DFT (PBE) gives SiGe in Pmma a conventional cell volume of 88.19 Å³, a number of formula units Z of 2 and a volume per atom of 22.05 Å³.
DFT (PBEsol) predicts that SnGeSi2O8 in Pmmm has a conventional cell volume of 111.9 Å³ and a number of formula units Z of 1.
PBE+D3(BJ) gives matlockite-type PbFBr a conventional cell volume of 135.4 Å³ and a number of atoms in the cell of 6.
DFT (PBEsol) gives RuCoSn2 in P6/mmm a conventional cell volume of 216.3 Å³ and a number of atoms in the cell of 12.
MACE-MPA-0 (machine-learned potential) gives PdPtSe4 in P21/c a conventional cell volume of 241.6 Å³ and a number of formula units Z of 2.
r2SCANh gives LiBaTeF in P4/nmm a conventional cell volume of 197.7 Å³ and a number of formula units Z of 2.
PBE+D3(BJ) predicts that HfZrN2Cl2 in R3m has a conventional cell volume (hexagonal axes) of 306.2 Å³ and a number of formula units Z of 3.
r2SCAN+rVV10 gives InP3 in R-3m a conventional cell volume (hexagonal axes, 24 atoms) of 481.0 Å³ and a volume per atom of 20.04 Å³.
DFT (PBEsol) predicts that TeSe2 in P41212 has a conventional cell volume of 352.2 Å³ and a number of atoms in the cell of 12.
HSE06 hybrid DFT predicts that MgI2 in P42/mnm has a conventional cell volume (Z = 2) of 211.7 Å³ and a volume per atom of 35.29 Å³.
DFT (PBEsol) predicts that Ga5In2As4Sb3 in R3m has a conventional cell volume (hexagonal axes) of 1124 Å³ and a number of atoms in the cell of 42.
r2SCAN meta-GGA predicts that ordered Rb0.5Na2.5As in Immm has a conventional cell volume (16 atoms) of 513.1 Å³.
rev-vdW-DF2 predicts that A15 V3Si in Pm-3n has a conventional cell volume (Z = 2) of 102.2 Å³.
r2SCAN+rVV10 predicts that RbB2F7 in P-1 has a conventional cell volume (Z = 2) of 264.4 Å³ and a volume per atom of 13.22 Å³.
r2SCAN+U predicts that Rb2Pu2O5 in P4/mmm has a conventional cell volume (9 atoms) of 169.7 Å³.
r2SCAN+rVV10 gives ScAlO3 perovskite in Pnma a conventional cell volume (Z = 4) of 184.4 Å³ and a volume per atom of 9.220 Å³.
r2SCAN meta-GGA gives Zn3MgO in Pm-3m a conventional cell volume (5 atoms) of 76.38 Å³.
r2SCAN meta-GGA gives Pd5Zn in Cmmm a conventional cell volume of 175.6 Å³ and a number of formula units Z of 2.
MACE-MPA-0 (machine-learned potential) predicts that MoN in P63/mmc has a conventional cell volume (8 atoms) of 79.48 Å³.
r2SCAN meta-GGA predicts that InAlP2 in Pmm2 has a conventional cell volume of 275.9 Å³ and a number of formula units Z of 3.
r2SCAN+rVV10 predicts that Nb4Co2Ag in Cmmm has a conventional cell volume of 214.4 Å³ and a number of formula units Z of 2.
DFT (PBE) gives sphalerite ZnSe a conventional cell volume of 187.9 Å³, a number of atoms in the cell of 8 and a volume per atom of 23.49 Å³.
r2SCAN meta-GGA gives NaAgZnSiTe4 in I-4 a conventional cell volume (16 atoms) of 502.8 Å³.
DFT (PBEsol) gives TaRhCu2 in Pmmn a conventional cell volume (Z = 2) of 107.8 Å³ and a volume per atom of 13.48 Å³.